Computed values

Task: estimate the HSE12s+SOC result for Sc6Se5 (scandium selenide) [C2/m].
Answer: cell volume 460.8 Å³, number of formula units Z 2 and volume per atom 20.95 Å³

Task: estimate the r2SCAN+rVV10 result for Na1 O3 Rb1 Se1 [P-3m1].
Answer: unit cell volume (Z = 2) 195.4 Å³

Task: estimate the r2SCAN result for ScTi3S6 (scandium titanium sulfide) [Cmc2_1].
Answer: unit cell volume 762.0 Å³ and number of atoms in the cell 40

Q: What does EAM (force field) give for MoNi4 intermetallic [R-3m]?
A: The volume of the unit cell (hexagonal axes) is 181.5 Å³, the number of atoms in the cell is 15 and the volume per atom is 12.10 Å³.

Q: What does HSE03 give for Cd8Al intermetallic [I4/mmm]?
A: The cell volume V is 394.0 Å³ and the number of formula units Z is 2.

Q: What does r2SCAN+rVV10 give for B1 C1 Fe2 Y2 [Imma]?
A: The unit cell volume (24 atoms) is 366.8 Å³.

Q: What does SevenNet-l3i5+D3(BJ) (machine-learned potential) give for C3 O8 Ti1 [C2]?
A: The unit cell volume is 218.5 Å³ and the number of formula units Z is 2.

Task: estimate the r2SCAN result for NbMo14Al intermetallic [Cmmm].
Answer: unit cell volume 502.4 Å³ and number of atoms in the cell 32

Q: What does r2SCAN give for NbW2Re4 intermetallic [I4mm]?
A: The cell volume (14 atoms) is 218.0 Å³.

Q: What does r2SCAN give for TaRhNi2 intermetallic [I4/mmm]?
A: The conventional cell volume is 103.1 Å³, the number of formula units Z is 2 and the volume per atom is 12.88 Å³.

Q: What does PBE give for NdMg [Pm-3m]?
A: The unit-cell volume (Z = 1) is 58.76 Å³.

Task: estimate the r2SCAN+rVV10 result for BaPbBr4 [P2/c].
Answer: unit cell volume 435.4 Å³ and number of atoms in the cell 12

Task: estimate the PET-OMat-S (machine-learned potential) result for Co4HfZrSi4 [Cmmm].
Answer: unit cell volume 269.2 Å³, number of atoms in the cell 20 and volume per atom 13.46 Å³

Q: What does PET-OMat-S (machine-learned potential) give for Pt5Se4 [P21/c]?
A: The conventional cell volume is 344.7 Å³ and the number of formula units Z is 2.

Task: estimate the r2SCAN result for SrPd4Ag intermetallic [F-43m].
Answer: unit cell volume (Z = 4) 442.4 Å³

Task: estimate the PBEsol result for MoCu6Al [P4/mmm].
Answer: unit cell volume (Z = 1) 98.90 Å³

Task: estimate the PBE result for WN (tungsten mononitride) [P6_3/mmc].
Answer: volume of the unit cell 41.46 Å³ and number of formula units Z 2

Q: What does SevenNet-l3i5 (machine-learned potential) give for In2Hf2O7 (indium hafnium oxide) [C2/m]?
A: The volume of the conventional unit cell is 343.0 Å³ and the number of atoms in the cell is 22.

Q: What does MACE-MPA-0 (machine-learned potential) give for Pb5SnZnS7 (lead tin zinc sulfide) [R3m]?
A: The unit cell volume (hexagonal axes, 42 atoms) is 1090 Å³.

Q: What does MACE-MPA-0 (machine-learned potential) give for ZrNb2N3 (zirconium niobium nitride) [P-3m1]?
A: The unit-cell volume (6 atoms) is 68.50 Å³.

Task: estimate the r2SCAN result for Sr3CaPd intermetallic [C2/m].
Answer: unit cell volume 866.0 Å³ and number of atoms in the cell 20

Q: What does LDA give for NbTi2 intermetallic [Fd-3m] (remark: doubtful)?
A: The volume of the conventional unit cell (24 atoms) is 390.1 Å³.

Task: estimate the LDA result for Bi2 Br1 In1 O4 [P4/mmm].
Answer: unit cell volume (8 atoms) 131.0 Å³

Task: estimate the LDA result for BaPt2Sb2 (barium platinum antimonide) [I4/mmm].
Answer: cell volume 243.2 Å³ and number of formula units Z 2

Task: estimate the HSE06 result for Sc2CoPd [P4/mmm].
Answer: cell volume V (4 atoms) 68.68 Å³

Task: estimate the SevenNet-l3i5 (machine-learned potential) result for AuAl [P213].
Answer: volume of the conventional unit cell 134.0 Å³ and number of atoms in the cell 8

Q: What does r2SCAN give for Ta2Ag2Al2C (tantalum silver aluminum carbide) [P-3m1]?
A: The cell volume (7 atoms) is 108.3 Å³.

Task: estimate the r2SCAN result for As3 Ga1 In6 P4 [R3m].
Answer: unit cell volume (hexagonal axes, 42 atoms) 1096 Å³ and volume per atom 26.10 Å³

Q: What does r2SCAN give for RbZnP (rubidium zinc phosphide) [P6_3/mmc]?
A: The unit cell volume (6 atoms) is 156.7 Å³.

Q: What does HSE06 give for Ba1 Cl1 I3 Sr1 [R3m]?
A: The unit cell volume (hexagonal axes) is 764.6 Å³ and the number of formula units Z is 3.

Task: estimate the PBEsol result for Eu2 O2 Se1 [P-3m1].
Answer: cell volume V (5 atoms) 89.80 Å³ and volume per atom 17.96 Å³

Task: estimate the r2SCAN result for Mo1 Na1 O8 Pu1 Se1 [I-4].
Answer: unit cell volume 314.6 Å³ and number of atoms in the cell 24